Computed values

## GaN–amorphous Nb0.9Hf0.1O2.45 interface
r2SCAN with hybrid band edges results
remark: a learned potential made the glass
hole barrier: 1.333 eV

## Sn2GeSiO8 (Cmmm, no. 65)
DFT-PBEsol results
hole mass (harmonic mean over directions): 1.364 m_e
shear modulus (Hill average): 116.6 GPa
Young's modulus (Hill average): 298.4 GPa
Poisson's ratio (Hill average): 0.280
longitudinal speed of sound in a polycrystal: 7.825 km/s

## LiScPuCl6 (P-31c)
r2SCAN+rVV10 results
computed band gap: 0.0 eV

## LaMg2Ga6 (P6/mmm)
DFT (r2SCAN) results
quadrupole coupling size (Mg): 1.56 MHz
highest NQR line (Mg): 0.467 MHz
field gradient Vzz (Ga): -6.59 ×10²¹ V/m²
field gradient's asymmetry (Ga): 0.75
quadrupole coupling size (Ga): 27.2 MHz
highest NQR line (Ga): 14.8 MHz

## Sn3TeS3Se2 (P3m1)
rVV10 results
lowest optical phonon at the zone centre (negative if imaginary): 18.55 cm⁻¹

## YZn3N3 (P63/mmc)
DFT (r2SCAN) results
elastic constant (C11): 297 GPa
elastic constant (C12): 113 GPa
elastic constant (C13): 75.3 GPa
elastic constant (C33): 289 GPa
elastic constant (C44): 76.0 GPa

## Y6In2GaP3 (C2/m, no. 12)
DFT (r2SCAN) results
formation energy: -1.2 eV/atom

## Ba8SrCa3W4O24 (P-1, no. 2)
DFT (r2SCAN) results
nearest neighbours (W–O): 1.91 Å
nearest neighbours (Ca–O): 2.29 Å
nearest neighbours (Sr–O): 2.38 Å
nearest neighbours (Ba–O): 2.73 Å

## CoPt4 (R-3m, no. 166)
DFT (r2SCAN) results
mean Bader basin volume (Co): 10.4 Å³
mean Bader basin volume (Pt): 15.6 Å³

## Li2TcBr6 (R-3)
r2SCAN+rVV10 results
formation energy: -1.1 eV/atom

## InAsSe3 (Cmc2_1, no. 36), N_Se defect, 4a site (0, 0.42, 0.32), most favorable growth conditions for the defect
r2SCAN+rVV10 with HSE06 band edges results
formation energy with Fermi level in mid gap: 2.63 eV

## ScRu6As4 (P-6m2, no. 187)
DFT (r2SCAN) results
interband ε2 (3 eV): 15
interband ε2 (5 eV): 10

## Cu3MgFe2O8 (R-3m), at 600 K
r2SCAN+U results
frequency below which heat is carried (50%): 83 cm-1
frequency below which heat is carried (90%): 219 cm-1

## CaNi2O4 (I4_1/amd, no. 141)
r2SCAN+U results
Curie temperature: 30 K
mean field temperature: 43 K
Curie Weiss temperature: 43 K
magnon bandwidth: 43 meV
spin wave stiffness: 47 meV Å²
exchange stiffness: 0.48 pJ/m

## RbAcGeO4 (P2_1/m, no. 11)
DFT (r2SCAN) results
electrons per atom (filled shells, Ge 4s): 0.5
band centre from the valence band top (filled shells, Ge 4s): -5.82 eV
electrons per atom (filled shells, Ge 4p): 1.0
band centre from the valence band top (filled shells, Ge 4p): -3.04 eV
electrons per atom (filled shells, O 2p): 5.0
band centre from the valence band top (filled shells, O 2p): -1.41 eV

## SrCu2Zn9 (I41/amd)
DFT (r2SCAN) results
absorption of a small sphere in water (400 to 700 nm): 12 μm²/μm³
absorption of a small sphere in water (700 to 1350 nm): 3.6 μm²/μm³

## Ta2Nb3Fe (Cmmm, no. 65)
r2SCAN+SOC results
orbital moments (spins along b, Ta): -0.008 μB
orbital moments (spins along b, Fe): 0.054 μB
orbital moments (spins along c, Ta): -0.014 μB
orbital moments (spins along c, Fe): 0.061 μB

## Co3Ni2Rh2 (C2/m, no. 12)
DFT (r2SCAN) results
formation energy: 0.0 eV/atom

## Ti2O (Pnnm, no. 58)
hybrid DFT (HSE06) results
computed band gap: 0.0 eV

## Hf2NbIr (P4/mmm, no. 123)
DFT (r2SCAN) results
formation energy: -0.5 eV/atom

## ZrHf2Al4 (I4/mmm)
AM05 results
volume: 19 Å³/atom

## KLa2NbO6 (C2/m)
DFT (r2SCAN) results
formation energy: -3.3 eV/atom

## Zn3(TeO3)2Cl2 (C2/m, no. 12)
r2SCAN+rVV10 results
mean Bader charge (Zn): 1.38 e
mean Bader charge (Te): 2.32 e
mean Bader charge (Cl): -0.71 e
mean Bader charge (O): -1.22 e

## Sc3CoIn3Ge2 (P-62m)
DFT (r2SCAN) results
volume: 19 Å³/atom

## vertical GeH/SnS heterostructure of monolayers
HSE06 with r2SCAN's spin-orbit shift results
computed lower sheet's gap: 2.126 eV
computed upper sheet's gap: 1.952 eV

## BaSr(O2)2 (C2/m, no. 12), n-type conduction
r2SCAN+SOC results
Seebeck coefficient at 300 K (doping 1e+18 per cm³): -634 μV/K
Seebeck coefficient at 300 K (doping 1e+19 per cm³): -436 μV/K
Seebeck coefficient at 300 K (doping 1e+20 per cm³): -246 μV/K
Seebeck coefficient at 300 K (doping 1e+21 per cm³): -87 μV/K

## RbCuGaF6 (C2, no. 5)
r2SCAN+U results
mean Bader charge (Rb): 0.94 e
mean Bader charge (Cu): 1.44 e
mean Bader charge (Ga): 2.19 e
mean Bader charge (F): -0.76 e

## Ag2NiCr3Se8 (R-3m, no. 166)
DFT (r2SCAN) results
rms displacement at 298 K (Se, c): 0.100 Å
rms displacement at 298 K (Se, perpendicular to c): 0.100 Å

## K2SeBr6 (P4/mnc, no. 128), O_Br defect, 4e site (0, 0, 0.24), in equilibrium with the decomposition products of the host
r2SCAN+rVV10 with HSE06 band edges results
formation energy with Fermi level at valence band top (charge +1): 0.47 eV
formation energy with Fermi level at valence band top (charge 0): 0.70 eV
formation energy with Fermi level at valence band top (charge -1): 1.87 eV

## BaZnGeSe4 (Ama2, no. 40)
r2SCAN+rVV10 and r2SCAN results
largest shear thickness coupling k2: 1.2 %
largest clamped film e31f: 0.14 C/m²
largest harvesting figure: 0.27 GPa

## Ba2HfVS6 (Fm-3m)
r2SCAN+SOC results
spin magnetisation: 0.05 T

## La3Pd4Zn4 (Immm)
DFT (r2SCAN) results
formation energy: -0.7 eV/atom